DFT results

crystal; space group; case; method; remark; result
Cs₃Na₆SbAs₂O₁₂; I222, No. 23; [010]–[001] shear strain: +3%; PBEsol; -; "E_strained − E_unstrained 0.845 meV atom⁻¹; shear stress component 0.522 GPa"
TiVSe₃; R3̄, No. 148; -; r2SCAN; -; net magnetic moment μ 0.00 Bohr magnetons per atom
HgSn₃Te₃Se; Amm2, No. 38; in the PbSn₃Te₃Se lattice; r2SCAN; without LO-TO splitting; highest-frequency Γ mode without LO–TO splitting 141 cm⁻¹
GeSnSTe; R3m, No. 160; -; SevenNet-l3i5 (machine-learned potential); -; formation energy per atom -0.25 eV/atom
HgCd₂S₃; Cc, No. 9; In-on-Cd substitution, Wyckoff position 4a at (0.5, 0.08, 0.5), chemical potentials most favourable to the defect; r²SCAN+rVV10 with HSE06 band edges; -; defect formation energy with EF halfway between the VBM and CBM -0.37 eV
Rb₂PbThSe₄; P2/m, No. 10; -; r²SCAN+rVV10; -; "average self-force constant of Rb 33 N/m; average self-force constant of Pb 55 N/m; average self-force constant of Th 157 N/m; average self-force constant of Se 73 N/m"
YFeF6; R-3; -; r²SCAN+U shifted to the HSE06 gap; -; "long-wavelength index of refraction 1.45; high-frequency dielectric constant 2.12; refractive index at 589 nm 1.47; birefringence Δn at long wavelengths 0.003; birefringence Δn at 589 nm 0.003; V-number 54"
FrCr5Se8; C2/m; -; r2SCAN; -; spontaneous magnetization 0.55 T